Simulation summary

Ca23PtSb8(BO3)8 (P3) by r2SCANh → conventional cell volume (Z = 1) 1174 Å³
hexagonal Al2ScB6 (P6/mmm) by r2SCAN meta-GGA → cell volume V (Z = 1) 80.47 Å³
monoclinic GaScN2 (C2/m) by SevenNet-0 (machine-learned potential) → unit cell volume 171.8 Å³, number of formula units Z 4
monoclinic SnSc2O5 (C2/c) by r2SCAN+rVV10 → conventional cell volume 372.2 Å³, number of atoms in the cell 32
MgZn4STe4 (I-4m2) by GGA-PBEsol → unit cell volume 540.1 Å³, number of formula units Z 2
Y2ScPd (Pnma) by GGA-PBE → volume of the conventional unit cell 414.1 Å³, number of atoms in the cell 16
cubic ScHo3As4 (Pm-3m) by r2SCAN meta-GGA → unit cell volume 186.4 Å³, number of formula units Z 1, volume per atom 23.30 Å³
tetragonal BeCdSiSe4 (I-4) by r2SCAN+rVV10 → cell volume 324.9 Å³, number of formula units Z 2